DFT results

r²SCAN+rVV10 run on Rb₂BaCr₂O₈ in R-3m, #166 finished: unit-cell volume (hexagonal axes) = 629.8 Å³, number of atoms in the cell = 39
r²SCAN+rVV10 run on zinc blende MgS finished: unit cell volume = 180.2 Å³, number of formula units Z = 4
r²SCAN+rVV10 run on TlTmTe2 in R-3m finished: unit cell volume (hexagonal axes, 12 atoms) = 398.5 Å³, volume per atom = 33.21 Å³
DFT-PBEsol run on KLiZnTe₂ in I-4m2, #119 finished: cell volume V (Z = 2) = 276.7 Å³
PET-OMat-S (machine-learned potential) run on Rb₂Li₂TeSe in Imma, #74 finished: unit-cell volume = 727.1 Å³, number of formula units Z = 4, volume per atom = 30.30 Å³
DFT (LDA) run on CdSc₂S₄ in C2, #5 finished: cell volume V = 343.0 Å³, number of formula units Z = 2
PET-OMat-S (machine-learned potential) run on ordered Ba₀.₂₅Sr₀.₅Ca₀.₂₅Se₀.₂₅S₀.₇₅ in Pm, #6 finished: unit cell volume (8 atoms) = 233.4 Å³
DFT (LDA) run on HfWO₅ in Pmn2₁, #31 finished: cell volume (Z = 2) = 193.7 Å³
DFT-PBEsol run on LaPdIn₅ in P4/mmm, #123 finished: cell volume V (7 atoms) = 167.6 Å³, volume per atom = 23.94 Å³
DFT-r2SCAN run on Fe₃Zn in Pm-3m, #221 finished: unit cell volume = 48.32 Å³, number of formula units Z = 1
MACE-MPA-0 (machine-learned potential) run on Y₂Ru₃Ni in R-3m, #166 finished: unit cell volume (hexagonal axes, 18 atoms) = 315.0 Å³, volume per atom = 17.50 Å³
DFT-r2SCAN run on Zr₃TiPt₂ in Fd-3m, #227 finished: unit cell volume = 1849 Å³, number of formula units Z = 16
DFT-HSE06 run on K₃AuO₂ in Ibam, #72 finished: unit cell volume = 502.7 Å³, number of atoms in the cell = 24
DFT-r2SCAN run on Sr₂PtTiO₆ in I4/m, #87 finished: unit-cell volume = 241.8 Å³, number of atoms in the cell = 20
DFT (LDA) run on MnBr₂Cl in Ama2, #40 finished: volume of the conventional unit cell = 347.4 Å³, number of formula units Z = 4, volume per atom = 21.71 Å³
DFT-HSE06 run on Lu₂SeS in P4/mmm, #123 finished: unit cell volume = 83.39 Å³, number of formula units Z = 1